DFT results

cubic CoLaO$_3$ (Pm$\bar{3}$m); PET-OMat-S (machine-learned potential); volume of the unit cell: 56.60 Å³; number of formula units Z: 1
V$_2$FeO$_6$ (P1); r2SCAN+U; volume of the unit cell (9 atoms): 135.1 Å³
HfSSe (P3m1); HSE06+D3(BJ); volume of the unit cell: 265.8 Å³; number of formula units Z: 4
PtTiTe$_4$ (P$\bar{3}$m1); r2SCAN+rVV10; volume of the unit cell: 160.2 Å³; number of atoms in the cell: 6
B1 NaF; rev-vdW-DF2; volume of the unit cell: 100.9 Å³; number of formula units Z: 4
MoZnO$_4$ (P$\bar{1}$); r2SCAN+U; volume of the unit cell: 517.7 Å³; number of atoms in the cell: 36
BaAu2 (P6/mmm); DFT-LDA; volume of the unit cell (3 atoms): 79.73 Å³; volume per atom: 26.58 Å³
VCoSc$_2$O$_6$ (R3); MACE-MPA-0 (machine-learned potential); volume of the unit cell (hexagonal axes, 30 atoms): 338.3 Å³